Calculated properties

NbVMo2 (Imm2) / DFT-HSE06 / cell volume per atom 15 Å3/atom
Sc2TeSe (P-6m2, #187) / DFT-r2SCAN / cell volume per atom 23 Å3/atom
Sr2ScAlO5 (Ima2, #46) / DFT-r2SCAN / mean onsite force constant of the strontium atoms 115 N/m / mean onsite force constant of the scandium atoms 283 N/m / mean onsite force constant of the aluminum atoms 446 N/m / mean onsite force constant of the oxygen atoms 194 N/m
Fr3RaPt2PbSb3 (Pm, #6) / r2SCAN+rVV10 / K_0 21 GPa
Ga2AsSe4 (P4/nnc, #126) / r2SCAN+rVV10 shifted to the HSE06 gap / real part of the refractive index at 589 nm with the electric field perpendicular to c 3.74 / refractive index at 589 nm for light polarized along c 3.09
TiIBr2 (Amm2) / r2SCAN+U+rVV10 / mean Ti Bader volume 10.4 Å^3 / mean I Bader volume 44.2 Å^3 / mean Br Bader volume 36.8 Å^3
PdCuSb4 (P4/mmm, #123) / DFT-r2SCAN / density ρ 7.645 g/cm³ / ⟨d_NN⟩ 2.851 Å / a-axis lattice constant 4.671 Å / cell parameter along the c axis 6.540 Å / mean bond length between the Cu site and its 8 nearest neighbours 2.852 Å
Ag5PS4Cl2 (Amm2, #38), electrons in the conduction band / r2SCAN + spin-orbit coupling / 900 K Seebeck coefficient when doped to 1e+18 carriers per cubic centimeter -469 μV K⁻¹ / 900 K Seebeck coefficient when doped to 1e+19 carriers per cubic centimeter -275 μV K⁻¹ / 900 K Seebeck coefficient when doped to 1e+20 carriers per cubic centimeter -109 μV K⁻¹